Calculated properties

We ran HSE06+SOC on Cu2ZnSnTeSe3 (Cm) and found that its minimum electron effective mass m*e,min over all directions is 0.10 mₑ, its largest eigenvalue of the electron effective-mass tensor is 0.11 mₑ, its conduction-band density-of-states effective mass is 0.093 mₑ, its effective DOS Nc (T = 300 K) is 7.1e+17 cm⁻³, its hole effective mass mh* is 0.39 mₑ and its hole effective mass along the lightest direction is 0.20 mₑ.